Calculations on VCsN2 (space group Fd-3m) with derived from r2SCAN and from AFQMC on cohesion (with the RPA's size correction) yield a volumetric cohesive energy from auxiliary-field quantum Monte Carlo of 0.259 eV/Å³.